Calculated properties

According to PBEsol, tetragonal MoCo2Ni (I-4m2) has a unit-cell volume of 90.25 Å³ and a number of formula units Z of 2.

According to rev-vdW-DF2, orthorhombic LaLuO2Bi2S4 (Imma) has a unit-cell volume (40 atoms) of 879.7 Å³.

According to r2SCAN, orthorhombic TiSnO4 (Cmmm) has a unit-cell volume (Z = 2) of 135.0 Å³ and a volume per atom of 11.25 Å³.

According to MACE-MPA-0 (machine-learned potential), AgZnGaSe3 (Cm) has a unit-cell volume of 301.9 Å³ and a number of atoms in the cell of 12.

According to r2SCAN, monoclinic Sr2Nb2O7 (P2_1) has a unit-cell volume (44 atoms) of 608.1 Å³ and a volume per atom of 13.82 Å³.

According to r2SCAN, kesterite Cu2ZnGeS4 (I-4) has a unit-cell volume of 296.8 Å³, a number of formula units Z of 2 and a volume per atom of 18.55 Å³.

At the r²SCAN+U level, tetragonal MnF3 (I4/m) shows a unit-cell volume (Z = 4) of 220.6 Å³.

At the r2SCAN level, La4Ti3O12 (R-3) shows a unit-cell volume (hexagonal axes) of 702.2 Å³ and a number of atoms in the cell of 57.

At the rMS-RPBEl level, orthorhombic Sr4SbCl5 (Immm) shows a unit-cell volume (Z = 2) of 702.6 Å³ and a volume per atom of 35.13 Å³.

According to PBEsol, Ba4Zn3F14 (P-62m) has a unit-cell volume (21 atoms) of 317.8 Å³ and a volume per atom of 15.13 Å³.

At the r²SCAN+D3(BJ)-ATM level, tetragonal Hf3TiIr2Al16 (I4mm) shows a unit-cell volume (44 atoms) of 722.8 Å³.

At the r2SCAN level, monoclinic LuMn4CuBe9As10 (Cm) shows a unit-cell volume of 800.5 Å³ and a number of formula units Z of 2.

At the rev-vdW-DF2 level, rhombohedral TaMoS2Se2 (R3m) shows a unit-cell volume (hexagonal axes) of 354.0 Å³ and a number of atoms in the cell of 18.

According to r2SCAN, Gd2AgO4 (Cmce) has a unit-cell volume of 394.8 Å³, a number of formula units Z of 4 and a volume per atom of 14.10 Å³.

According to OFR2, monoclinic PbZn2CdSe2Te2 (Cm) has a unit-cell volume of 434.8 Å³, a number of formula units Z of 2 and a volume per atom of 27.17 Å³.

According to Stillinger-Weber (force field), trigonal HgCd3S2Se2 (P3m1) has a unit-cell volume of 210.4 Å³, a number of formula units Z of 1 and a volume per atom of 26.30 Å³.

At the r2SCAN level, cubic LiAlGe (F-43m) shows a unit-cell volume (12 atoms) of 212.8 Å³.

According to GFN1-xTB (tight binding), trigonal Mo3ReS6Se2 (P3m1) (remark: doubtful: it relaxed to a cell whose proportions differ from the given one's by over 8%) has a unit-cell volume of 218.6 Å³ and a number of formula units Z of 1.

At the PBE level, monoclinic PtPd3GeSi3 (Pm) shows a unit-cell volume of 124.3 Å³ and a number of atoms in the cell of 8.

At the r2SCAN level, tetragonal WO3 (P4mm) shows a unit-cell volume of 55.68 Å³ and a number of atoms in the cell of 4.

At the PBE level, rhombohedral LaFeO3 (R3m) shows a unit-cell volume (hexagonal axes, 15 atoms) of 186.2 Å³ and a volume per atom of 12.41 Å³.

At the HSE06+D3(BJ) level, monoclinic TaCl3Br (C2/m) shows a unit-cell volume of 499.9 Å³ and a number of atoms in the cell of 20.

According to r2SCAN, orthorhombic TaTi3Au2 (Amm2) has a unit-cell volume (12 atoms) of 204.8 Å³.

According to HSE06, monoclinic Cu2In2S3Te (C2) has a unit-cell volume of 378.4 Å³ and a number of formula units Z of 2.